r²SCAN predicts that Zr3RhPtAuZn3 (P-6) has an Im ε_inter at ħω = 3 eV of 13 and an Im ε_inter at ħω = 5 eV of 9.4.
r²SCAN predicts that Y4RhZn3 (P4/mmm) has an Im ε_inter at ħω = 3 eV of 12 and an Im ε_inter at ħω = 5 eV of 7.5.
r²SCAN+rVV10 gives Zr2TaSe6 (C2/m) an Im ε_inter at ħω = 0.5 eV of 3.5, an Im ε_inter at ħω = 0.75 eV of 1.1, an Im ε_inter at ħω = 1 eV of 1.3, an Im ε_inter at ħω = 1.25 eV of 5.5, an Im ε_inter at ħω = 1.5 eV of 7.9 and an Im ε_inter at ħω = 2 eV of 15.
r²SCAN predicts that NbPd2Pt (Pmmn) has an Im ε_inter at ħω = 3 eV of 31 and an Im ε_inter at ħω = 5 eV of 8.7.
r²SCAN predicts that NbPdGe (Pnma) has an Im ε_inter at ħω = 3 eV of 15 and an Im ε_inter at ħω = 5 eV of 10.
r²SCAN predicts that Hf4WIn3 (P4/mmm) has an Im ε_inter at ħω = 0.5 eV of 39, an Im ε_inter at ħω = 0.75 eV of 30, an Im ε_inter at ħω = 1 eV of 30, an Im ε_inter at ħω = 1.25 eV of 27, an Im ε_inter at ħω = 1.5 eV of 26 and an Im ε_inter at ħω = 2 eV of 26.
r²SCAN gives Cu4Au (C2/m) an Im ε_inter at ħω = 3 eV of 6.8 and an Im ε_inter at ħω = 5 eV of 6.0.
r²SCAN gives Zr6CuAu (Pm-3) an Im ε_inter at ħω = 3 eV of 11 and an Im ε_inter at ħω = 5 eV of 6.7.
r²SCAN predicts that Ir7Si (Fm-3m) has an Im ε_inter at ħω = 3 eV of 19 and an Im ε_inter at ħω = 5 eV of 11.
r²SCAN predicts that Sc8Ni2Rh (C2/m) has an Im ε_inter at ħω = 0.5 eV of 53, an Im ε_inter at ħω = 0.75 eV of 38, an Im ε_inter at ħω = 1 eV of 30, an Im ε_inter at ħω = 1.25 eV of 23, an Im ε_inter at ħω = 1.5 eV of 22 and an Im ε_inter at ħω = 2 eV of 16.
r²SCAN+U gives Sr3NiFe2O9 (P-3m1) an Im ε_inter at ħω = 0.5 eV of 34, an Im ε_inter at ħω = 0.75 eV of 13, an Im ε_inter at ħω = 1 eV of 8.2, an Im ε_inter at ħω = 1.25 eV of 8.0, an Im ε_inter at ħω = 1.5 eV of 6.3 and an Im ε_inter at ħω = 2 eV of 4.1.